TiAs<sub>2</sub> (space group Pnma) by r²SCAN => interband contribution to ε<sub>2</sub> at 0.5 eV 41, interband contribution to ε<sub>2</sub> at 0.75 eV 34, interband contribution to ε<sub>2</sub> at 1 eV 24, interband contribution to ε<sub>2</sub> at 1.25 eV 24, interband contribution to ε<sub>2</sub> at 1.5 eV 28, interband contribution to ε<sub>2</sub> at 2 eV 27
BeHg<sub>3</sub>S<sub>4</sub> (space group P-43m) by rSCAN => volume per atom 22.5 Å³/atom
YInO3/BaTiO3 on La0.5Y0.5Al0.25In0.75O3(001) by a dielectric-dependent hybrid+SOC (remark: this method failed a lab check: barrier for electrons) => E<sub>c</sub>(BaTiO<sub>3</sub>) - E<sub>c</sub>(YInO<sub>3</sub>) -1.685 eV
La<sub>2</sub>PtNiZn<sub>4</sub> (space group Amm2) by r2SCAN+rVV10 => ΔE<sub>f</sub> -0.57 eV atom⁻¹
InAsS3 (space group Cmc21), N on S's site, site 4a at 0 0.08 0.34 by r2SCAN+rVV10 with HSE06 band edges => (0/-) thermodynamic transition level above the valence band edge 0.01 eV, (0/-) thermodynamic transition level below the conduction band edge 1.49 eV
aluminum(110)/Ba<sub>2</sub>ZnAs<sub>2</sub>(010) contact by r2SCAN+rVV10 with HSE06 band edges (remark: this method failed a lab check: a barrier's change between two metals on one substrate) => Schottky barrier to the conduction band 0.188 eV, Schottky barrier to the valence band 0.929 eV
LuTl<sub>3</sub> (space group Pm-3m) by r²SCAN => average Lu Bader charge 1.52 e, average Tl Bader charge -0.51 e
Cu<sub>2</sub>Ga<sub>2</sub>TeS<sub>3</sub> (space group C2) by r2SCAN+SOC (remark: The undoped crystal's own electrons and holes change the coefficient by 10 μV/K or more up to 10¹⁸ per cm³ at 900 K, and the second set's often at heavier doping and lower temperature too. Those values hang on the gap, and on giving electrons and holes the same relaxation time. r2SCAN usually makes a gap too narrow. HSE06 gives these bands a gap of 1.74 eV) => thermoelectric power of the undoped crystal at 600 K -538 uV/K, thermoelectric power of the undoped crystal at 900 K -373 uV/K